Computed values

crystal  space group  functional  result
HfNbO6Ti  P3m1, trigonal  DFT (LDA)  volume of the unit cell 87.77 Å³; number of formula units Z 1
B2 AlCo  -  MS-PBEl  volume of the unit cell (Z = 1) 22.73 Å³
V3Zr  Fm-3m, cubic  MACE-MPA-0 (machine-learned potential)  volume of the unit cell 249.5 Å³; number of formula units Z 4; volume per atom 15.59 Å³
FePdTi2  P4/mmm, tetragonal  DFT (r2SCAN)  volume of the unit cell (Z = 1) 58.32 Å³; volume per atom 14.58 Å³
Al2InN4Sc  P2/m, monoclinic  MS2  volume of the unit cell 80.77 Å³; number of formula units Z 1
Mg24Se13Te13Tl2  R3, rhombohedral  HSEsol  volume of the unit cell (hexagonal axes) 4650 Å³; number of formula units Z 3
B16Ga4Hf2Mg2Sc5  R-3m, rhombohedral  DFT (r2SCAN)  volume of the unit cell (hexagonal axes, 87 atoms) 984.8 Å³
Ni4LiCu  P2/m  PET-OMat-S (machine-learned potential)  volume of the unit cell (Z = 1) 65.99 Å³
WC-type NbN  P-6m2  PW91  volume of the unit cell 21.88 Å³; number of formula units Z 1; volume per atom 10.94 Å³
Mg4SSb2  I4/mmm, tetragonal  hybrid DFT (HSE06)  volume of the unit cell 332.9 Å³; number of atoms in the cell 14; volume per atom 23.78 Å³
SeTe3TiZr  P3m1, trigonal  rVV10  volume of the unit cell 173.1 Å³; number of formula units Z 1; volume per atom 28.85 Å³
Al2Ge2Sr  P-3m1, trigonal  DFT (r2SCAN)  volume of the unit cell 115.5 Å³; number of formula units Z 1
CNb2  Fd-3m, cubic  DFT (PBEsol)  volume of the unit cell 664.0 Å³; number of atoms in the cell 48; volume per atom 13.83 Å³
rhombohedral CuLaO3  -  DFT (r2SCAN)  volume of the unit cell (hexagonal axes, Z = 6) 344.3 Å³; volume per atom 11.48 Å³
GdOSe2V  C2/m, monoclinic  DFT (r2SCAN)  volume of the unit cell (20 atoms) 364.2 Å³
AlBaZn2  R3m, rhombohedral  DFT (PBEsol)  volume of the unit cell (hexagonal axes) 292.5 Å³; number of atoms in the cell 12
As8BaLa9SSe  R3m, rhombohedral  r2SCAN+rVV10  volume of the unit cell (hexagonal axes) 1773 Å³; number of atoms in the cell 60
AlMgY  Imma, orthorhombic  DFT (PBEsol)  volume of the unit cell 266.3 Å³; number of formula units Z 4
GaMnIr2  P4/mmm  DFT (r2SCAN)  volume of the unit cell (4 atoms) 55.47 Å³
O7Ru2Sr2  Cmc21, orthorhombic  DFT (r2SCAN)  volume of the unit cell 566.3 Å³; number of formula units Z 4; volume per atom 12.87 Å³
NaPSr  P-62m, hexagonal  r2SCAN+SOC  volume of the unit cell 228.1 Å³; number of atoms in the cell 9; volume per atom 25.35 Å³
GdSn2Zn  P4/nmm, tetragonal  DFT (r2SCAN)  volume of the unit cell (8 atoms) 188.6 Å³
Ba3OS2  P-3m1, trigonal  Hartree-Fock  volume of the unit cell 186.5 Å³; number of atoms in the cell 6
AlC2NbTi2  P63mc, hexagonal  hybrid DFT (HSE06)  volume of the unit cell 152.4 Å³; number of formula units Z 2
Co  Fm-3m, cubic  optB86b-vdW  volume of the unit cell 42.27 Å³; number of atoms in the cell 4; volume per atom 10.57 Å³
TiSnO4  F-43m  rigid-ion Morse (force field)  volume of the unit cell 624.5 Å³; number of atoms in the cell 24; volume per atom 26.02 Å³
Hg4S5Zn  R3m, rhombohedral  DFT (r2SCAN)  volume of the unit cell (hexagonal axes, 30 atoms) 740.1 Å³; volume per atom 24.67 Å³
In3Li2PbSn2  Pmmm, orthorhombic  DFT (PBE)  volume of the unit cell (Z = 1) 201.2 Å³
HfVZn2  P3m1, trigonal  DFT (r2SCAN)  volume of the unit cell 192.7 Å³; number of formula units Z 3
Zr2N  I41/amd  HSE12s  volume of the unit cell 194.0 Å³; number of formula units Z 4
CuPtW6  P4/mmm, tetragonal  EAM (force field)  volume of the unit cell 133.3 Å³; number of atoms in the cell 8
FrLiZnPo2  I-4m2  PET-MAD-S 1.6 (machine-learned potential)  volume of the unit cell (10 atoms) 347.9 Å³